α-BaCu2S2 (100) with a monoclinic Ni3Sn4 (100) overlayer | r2SCAN+rVV10 (remark: this method failed a lab check: work of separation) | interfacial work of separation: 2.27 J/m^2
Pm-3m PrHg(100) on Im-3m Fe(100) | r2SCAN+rVV10 | interfacial work of separation: 2.41 J/m^2 | d_min (film–substrate): 2.67 Å | Φ(film) − Φ(substrate): -0.685 eV
rhombohedral KTbS2 (10-11) with a monoclinic Cu2GeS3 (010) overlayer | r2SCAN+rVV10 | interfacial work of separation: 0.505 J/m^2 | d_min (film–substrate): 2.24 Å | interfacial dipole energy: 1.97 eV
P-3m1 ZrTe2(0001) on Fm-3m Cu(111), fit 4 | r2SCAN+rVV10 | interfacial work of separation: 1.14 J/m^2 | d_min (film–substrate): 2.55 Å | Φ(film) − Φ(substrate): -0.0228 eV